Simulation summary

Q: What does r2SCAN give for Ni3CoSi2 [Pmc2_1, #26]?
A: The unit cell volume (12 atoms) is 126.9 Å³.

Task: estimate the PBEsol result for Ga2Zr4BC [P2/m, #10].
Answer: cell volume V (Z = 1) 135.0 Å³

Q: What does r2SCAN give for Cs2PtI2Br2 [Pmm2]?
A: The unit cell volume (Z = 1) is 328.3 Å³ and the volume per atom is 46.89 Å³.

Q: What does PET-OMat-S (machine-learned potential) give for Cu2SrSe4 [I4_1/a, #88]?
A: The volume of the conventional unit cell is 713.1 Å³, the number of formula units Z is 4 and the volume per atom is 25.47 Å³.

Q: What does HSE06+D3 give for ordered HgI1.5Cl0.5 [C2, #5]?
A: The unit cell volume (12 atoms) is 428.4 Å³.

Q: What does r²SCANh give for Al15Ga16Si2As31 [R3m, #160]?
A: The conventional cell volume (hexagonal axes, Z = 3) is 4353 Å³.

Q: What does PET-OMAD-S (machine-learned potential) give for Ca2AsH [P4/mmm, #123]?
A: The conventional cell volume (4 atoms) is 84.76 Å³ and the volume per atom is 21.19 Å³.

Q: What does PBE give for CuCl9 [R-3, #148]?
A: The volume of the conventional unit cell (hexagonal axes) is 1076 Å³, the number of atoms in the cell is 30 and the volume per atom is 35.88 Å³.

Task: estimate the SCAN result for In2Cu4TiHf [P4/mmm, #123].
Answer: cell volume V 121.0 Å³ and number of formula units Z 1

Task: estimate the r²SCAN+rVV10 result for Zr5Sb3 [Pnma, #62].
Answer: unit-cell volume 722.6 Å³ and number of atoms in the cell 32

Task: estimate the PET-OMat-S (machine-learned potential) result for IrFeCeP2 [I-4m2, #119].
Answer: unit cell volume (10 atoms) 155.2 Å³

Q: What does r²SCAN+rVV10 give for Zn5CaSr3Na2Si5 [R3m, #160]?
A: The conventional cell volume (hexagonal axes) is 1071 Å³ and the number of atoms in the cell is 48.

Q: What does PET-OMat-S (machine-learned potential) give for GaInZn2Sr [I4mm, #107]?
A: The unit cell volume (Z = 2) is 229.6 Å³.

Task: estimate the r²SCAN+rVV10 result for Bi4Au3Y3 [I-43d, #220].
Answer: cell volume V 1018 Å³ and number of formula units Z 4

Task: estimate the PW91 result for B2 AlCo [Pm-3m, #221].
Answer: unit cell volume (2 atoms) 23.35 Å³

Task: estimate the vdW-DF-cx result for PtTe [R-3m].
Answer: unit-cell volume (hexagonal axes, 12 atoms) 276.2 Å³ and volume per atom 23.02 Å³

Task: estimate the MACE-MPA-0 (machine-learned potential) result for AlW2 [P4_2/mnm, #136].
Answer: volume of the unit cell 458.8 Å³ and number of atoms in the cell 30

Q: What does HSE06 give for VMoSi4 [C2/m]?
A: The cell volume V is 154.2 Å³ and the number of formula units Z is 2.

Q: What does PET-OMat-S+D3(BJ) (machine-learned potential) give for GaTlSeTe [P-6m2, #187]?
A: The unit cell volume (Z = 2) is 244.3 Å³.

Q: What does MACE-MPA-0 (machine-learned potential) give for ordered Zr0.5Ti0.5N [P-6m2, #187]?
A: The cell volume V (4 atoms) is 43.33 Å³.

Q: What does LDA give for NaClO3 [P2_13, #198]?
A: The unit cell volume (Z = 4) is 259.0 Å³ and the volume per atom is 12.95 Å³.

Q: What does PBE give for CuNi [C2/m, #12]?
A: The cell volume (8 atoms) is 90.50 Å³.

Task: estimate the PBEsol result for Ru3W2 [I4/mmm, #139].
Answer: unit cell volume 143.8 Å³ and number of formula units Z 2

Task: estimate the r2SCAN result for GaZn2SbSe2 [Imm2, #44].
Answer: unit-cell volume (12 atoms) 298.4 Å³ and volume per atom 24.87 Å³

Task: estimate the PBE result for Gd2LiRbO4 [Cmcm, #63].
Answer: unit cell volume 496.6 Å³, number of formula units Z 4 and volume per atom 15.52 Å³

Q: What does Stillinger-Weber (force field) give for ordered ZnS0.4Se0.4Te0.2 [R3m, #160]?
A: The volume of the unit cell (hexagonal axes, 30 atoms) is 690.1 Å³ and the volume per atom is 23.00 Å³.

Q: What does optB88-vdW give for TaS2 [R-3m, #166]?
A: The conventional cell volume (hexagonal axes, 18 atoms) is 353.7 Å³ and the volume per atom is 19.65 Å³.

Q: What does MACE-MPA-0 (machine-learned potential) give for SnSrS2 [Cm, #8]?
A: The unit cell volume (8 atoms) is 217.7 Å³.

Q: What does HSE06 give for ordered Fr4Zr0.5Ti0.5Te4 [Amm2, #38]?
A: The unit cell volume is 1918 Å³ and the number of atoms in the cell is 36.

Task: estimate the HSE06 result for PbTiO3 [R3m].
Answer: volume of the conventional unit cell (hexagonal axes, 15 atoms) 187.3 Å³

Q: What does PBEsol give for Al2GaCd2 [P2/m, #10]?
A: The volume of the unit cell (5 atoms) is 96.94 Å³.

Task: estimate the PBE result for CdSb [Pmmm, #47].
Answer: volume of the unit cell 54.72 Å³ and number of formula units Z 1